## PO2 (space group No. 14)
r2SCAN+D3(BJ) results
mean distance from the P site to its 2 nearest neighbours: 1.517 Å